We ran r²SCAN+U on Nb2TiBa3O9 in P-3m1 and found that its minimum Nb–O interatomic distance is 2.02 angstrom, its minimum Ti–O interatomic distance is 2.03 angstrom and its minimum Ba–O interatomic distance is 2.86 angstrom. We ran r²SCAN+U on NpAlNaO5 in C2/c and found that its minimum Al–O interatomic distance is 1.76 angstrom, its minimum Np–O interatomic distance is 2.04 angstrom and its minimum Na–O interatomic distance is 2.31 angstrom. We ran r2SCAN on SnGa9Mg2 in P4/mmm and found that its minimum Mg–Ga interatomic distance is 2.91 angstrom, its Ga–Ga nearest-neighbor distance is 2.93 angstrom and its minimum Ga–Sn interatomic distance is 2.96 angstrom. When Rh3K8O8 in C2/m is calculated with r2SCAN, the minimum Rh–O interatomic distance is 1.81 angstrom and the minimum K–O interatomic distance is 2.65 angstrom. When Sc2NiAl in P4/mmm is calculated with r2SCAN, the minimum Sc–Ni interatomic distance is 2.73 angstrom and the minimum Sc–Al interatomic distance is 2.94 angstrom. When Al9Mn2Ba in P6/mmm is calculated with r2SCAN, the minimum Mn–Al interatomic distance is 2.34 angstrom and the minimum Ba–Al interatomic distance is 3.62 angstrom. We ran r²SCAN+rVV10 on TiAg2Tl2S4 in P42/mcm and found that its minimum Ti–S interatomic distance is 2.29 angstrom, its minimum Ag–S interatomic distance is 2.53 angstrom and its minimum Tl–S interatomic distance is 3.27 angstrom. When Al5CuSe8 in C2 is calculated with r2SCAN, the minimum Al–Se interatomic distance is 2.35 angstrom and the minimum Cu–Se interatomic distance is 2.42 angstrom.